## Y6Mg5Al (space group #65)
r²SCAN results
interband ε2 (0.5 eV): 34
interband ε2 (0.75 eV): 20
interband ε2 (1 eV): 17
interband ε2 (1.25 eV): 19
interband ε2 (1.5 eV): 23
interband ε2 (2 eV): 19

## AgGa2AsSe2 (space group #119), Ag_Ga
r²SCAN+rVV10 with HSE06 band edges results
remark: further charges may be stable
transition level above valence band (-1/-2): 0.82 eV
transition level below conduction band (-1/-2): 0.10 eV

## Al4SiC4 (space group #186), at 600 K
r²SCAN results
cubic forces at classical thermal displacements percent of harmonic: 18
four phonon percent of heat carrying phonons scattering: 7
tunnelling percent of conductivity: 5

## MnGaTeO6 (space group #15)
r²SCAN with spin–orbit coupling results
magnetic anisotropy constant: 0.27 MJ/m³
magnetic anisotropy energy: 0.16 meV per magnetic atom
magnetic anisotropy field: 1.4 T
magnetic hardness parameter: 1.20
bound on the energy product: 47 kJ/m³
spin magnetisation: 0.49 T

## Sn3Pb/a-SiO2
r²SCAN results
remark: a learned potential made the glass
effective work function: 4.11 eV
work function of the parted electrode: 4.04 eV
unrelaxed work of separation: 0.094 J/m²

## LaZnAl (space group #44), (100) surface, 4.6 Å film
HSEsol+SOC results
remark: doubtful: it includes the strain energy of another functional's geometry
surface energy: 1.3 J/m2

## Zr7O11N2 (space group #1)
r²SCAN results
static dielectric constant: 31

## Sc6AgZn5 (space group #65)
r²SCAN results
bulk modulus: 83 GPa

## Ti3TaGe2C2 (space group #156)
r²SCAN results
states at the Fermi level per eV per atom of its element (Ti 3d): 0.66
states at the Fermi level per eV per atom of its element (Ta 5d): 0.54
states at the Fermi level per eV per atom of its element (Ge 4s): 0.018
states at the Fermi level per eV per atom of its element (Ge 4p): 0.22
states at the Fermi level per eV per atom of its element (C 2p): 0.053

## BaLaPd4Sn2 (space group #187), (10-11) surface, Pd termination above Pd
r²SCAN results
work function: 3.9 eV

## cubic spinel zinc indate, Al_Zn, in the growth that favours it most
r²SCAN with HSE06 band edges results
remark: further charges may be stable
formation energy with Fermi level in mid gap: -0.89 eV

## LiYRhSb (space group #216)
GGA-PBEsol results
lowest optical phonon at the zone centre (negative if imaginary): 137.8 cm⁻¹
mean lattice thermal conductivity at 300 K: 6.694 W/(m K)
mean lattice thermal conductivity at 300 K with a single isotope of each element: 6.748 W/(m K)
birefringence (extraordinary less ordinary index): 0.000